At the HSE06 with r2SCAN's spin-orbit shift level, AlOCl on Mo0.5W0.5S2 shows a theoretical band gap of Mo<sub>0.5</sub>W<sub>0.5</sub>S<sub>2</sub> of 2.05 eV and a theoretical band gap of AlOCl of 7.51 eV.

According to r2SCAN+rVV10, ML PtSe<sub>2</sub> on a Re(0001) electrode has an unrelaxed work of separation W<sub>sep</sub> of 1.77 J/m^2, a height of the monolayer above the substrate surface of 2.37 Å and a contact work function of 4.99 eV.

At the r2SCAN+SOC level, inverse perovskite Ba<sub>3</sub>SiO (remark: The undoped crystal's own electrons and holes change the coefficient by 10 μV/K or more up to 10¹⁹ per cm³ at 600 K and up to 10²⁰ at 900 K, and the second set's often at heavier doping and lower temperature too. Those values, of which some even have their sign reversed, hang on the gap, and on giving electrons and holes the same relaxation time. r2SCAN usually makes a gap too narrow. HSE06 gives these bands a gap of 0.60 eV) shows a S<sub>a</sub> (undoped, 300 K) of -170 μV/K, a S<sub>a</sub> (undoped, 600 K) of -67 μV/K, a S<sub>a</sub> (undoped, 900 K) of -58 μV/K, an undoped thermopower at 300 K with ∇T along b of -394 μV/K, an undoped thermopower at 600 K with ∇T along b of -152 μV/K and an undoped thermopower at 900 K with ∇T along b of -80 μV/K.

At the r2SCAN+U level, Cu(BF4)F (C2/c) shows a number of electrons in occupied 3d states per Cu atom of 9.1, a copper 3d band centre (filled states only, valence band top at zero) of -2.26 eV, a number of electrons in occupied 2p states per B atom of 0.8, a boron 2p band centre (filled states only, valence band top at zero) of -5.48 eV, a number of electrons in occupied 2p states per F atom of 5.6 and a fluorine 2p band centre (filled states only, valence band top at zero) of -3.00 eV.

At the r2SCAN+U level, CoLi<sub>6</sub>O<sub>4</sub> (No. 137) (temp. 600 K) shows a Λ<sub>median</sub> of heat-carrying phonons of 8.1 nm, a median group velocity of heat-carrying phonons of 4.2 km s⁻¹ and a τ<sub>median</sub> of heat-conducting phonons of 1.8 ps.

At the r2SCAN level, Rh<sub>2</sub>Mg<sub>3</sub>Ca (No. 191) shows a Mg–Rh nearest-neighbor distance of 2.64 Å and a Ca–Rh nearest-neighbor distance of 3.12 Å.

According to N12, Li<sub>3</sub>H<sub>3</sub>P<sub>2</sub> (No. 6) has a m<sub>h</sub>* (harmonic average over directions) of 0.696 mₑ.

At the HSE06 level, Na<sub>6</sub>Be<sub>3</sub>B<sub>4</sub>O<sub>12</sub> (No. 161) shows a theoretical energy gap of 4.88 eV.

At the HSE06 level, a (10-10)-oriented V<sub>3</sub>Ba<sub>5</sub>O<sub>12</sub>F apatite surface (top layer BaO<sub>2</sub>, then Ba<sub>2</sub>O, from the bulk band edges) shows a surface ionization energy of 6.56 eV.

At the r2SCAN level, Sn(AsO4)F (Pnma) shows an electric field gradient (EFG) V<sub>zz</sub> at tin nuclei of 18.9 ×10²¹ V/m², a (V<sub>xx</sub> − V<sub>yy</sub>)/V<sub>zz</sub> at the Sn site of 0.21, an electric field gradient (EFG) V<sub>zz</sub> at arsenic nuclei of 2.27 ×10²¹ V/m², a (V<sub>xx</sub> − V<sub>yy</sub>)/V<sub>zz</sub> at the As site of 0.85, a modulus of the arsenic nuclear quadrupole coupling e²Qq/h of 17.0 MHz and a highest ν<sub>NQR</sub>(As) of 9.49 MHz.

According to HSE06, InSbSe (No. 6) has a theoretical min. direct gap of 1.67 eV and a theoretical band gap with SOC of 1.31 eV.

According to r2SCAN+rVV10, Ca<sub>3</sub>TlI<sub>8</sub> (No. 166) has a free-carrier plasma energy without interband screening of 1.24 eV, a minimum unscreened plasma energy over polarizations of 0.93 eV, a lowest plasmon energy of 0.60 eV, an interband threshold energy E<sub>ib</sub> of 1.29 eV, a transparency window width above the plasmon energy of 0.69 eV and a total solar absorptance of an opaque surface of 87 %.